IrCoNiSi6 in Imm2
functional: DFT-PBEsol
density of states within about 0.2 eV of the Fermi energy: 0.277 states/eV per atom

AlSiTe in R-3m, no. 166
functional: DFT-HSE06
calculated min. direct gap: 1.98 eV
calculated band gap including spin-orbit coupling: 1.61 eV